Simulation summary

Within DFT (r2SCAN), hexagonal Hf6PdSn2 [P-62m] is found to have a hyperbolic bandwidth of 0.00 eV and an absorptive part ε_2 of the interband dielectric function averaged from 800 to 2500 nm of 25.

monoclinic Y2Ge3 [C2/m] was studied in DFT (PBEsol), where its cell volume per atom equals 21.0 Å³/atom.

The (0001) surface plane of rhombohedral NaLuTe2 [R-3m] was studied in r²SCAN+rVV10, where its E_surf equals 0.50 J m-2.

A neutral vacant Cu site in orthorhombic Cs2CuNbTe4 [Fddd] (Cu-rich chemical potentials) was studied in r²SCAN+rVV10, where its formation energy equals 1.22 eV.

Interstitial F in α-AlF3 [R-3c] was studied in hybrid DFT (HSE06), where its trap level E_t − E_v (+/0) equals 1.06 eV, its trap depth E_c − E_t (+/0) equals 9.46 eV, its trap level E_t − E_v (0/-) equals 4.52 eV and its trap depth E_c − E_t (0/-) equals 6.00 eV.

Within hybrid DFT (HSE06), the cubic GaAs(110)/cubic CdS(110) heterojunction is found to have a barrier height for holes going from GaAs to CdS of 1.38 eV.

Pnma BaSi2O5(100) on P63/mmc WSe2(0001) was studied in r²SCAN+rVV10, where its interface separation energy equals 0.27 J m-2, its d_min (film–substrate) equals 3.47 angstrom and its dipole potential step across the interface equals -0.20 eV.

Within MACE-MPA-0 (machine-learned potential), the (0 0 1) surface plane of orthorhombic TaV2Ge6 [C222] (film thickness 19.8 Å) is found to have an E_surf of 1.13 J m-2.

Mn3PaO8 [C2/m] was studied in r²SCAN+U, where its net spin magnetic moment including spin–orbit interaction equals 10.00 μB per formula unit.

Within DFT (r2SCAN), tetragonal Hf2Al [I4/mcm] is found to have a reflection dip wavelength λ_dip of 630 nm and a R_min at the reflectivity dip of 44 %.

The (3 1 0) surface plane of cubic La3Co4Si4 [I-43m] was studied in DFT (r2SCAN), where its E_surf equals 1.54 J m-2.

rhombohedral cobalt metastannate (CoSnO3) [R3c] was studied in r²SCAN+U, where its formation enthalpy equals -1.66 eV/atom.